According to r2SCAN meta-GGA, Li4PdCrO6 (C2) has a magnetic moment on the chromium atom of 1.67 Bohr magnetons.

According to r2SCAN+U, juangodoyite Na2Cu(CO3)2 has a magnetic moment on the copper atom of 0.69 Bohr magnetons.

According to r2SCAN meta-GGA, Sr6RhZn2 (P2_1/c) has a magnetic moment on the rhodium atom of 0.05 Bohr magnetons and a magnetic moment on the zinc atom of 0.08 Bohr magnetons.

According to r2SCAN meta-GGA, Sc5ZrSn3 (P6_3/mcm) has a magnetic moment on the zirconium atom of 0.20 Bohr magnetons and a magnetic moment on the tin atom of -0.07 Bohr magnetons.

At the r2SCAN+rVV10 level, CsBePuS3 (P2_1/m) shows a magnetic moment on the plutonium atom of 4.71 Bohr magnetons.

According to r2SCAN meta-GGA, Cr2FeIr9 (P4/mmm) has a magnetic moment on the chromium atom of 2.14 Bohr magnetons and a magnetic moment on the iron atom of 3.24 Bohr magnetons.

According to r2SCAN+U, BaMgVF6 (P-31c) has a magnetic moment on the vanadium atom of 2.28 Bohr magnetons.

According to r2SCAN meta-GGA, ZrTiN (C2/m) has a magnetic moment on the zirconium atom of 0.04 Bohr magnetons and a magnetic moment on the titanium atom of 0.08 Bohr magnetons.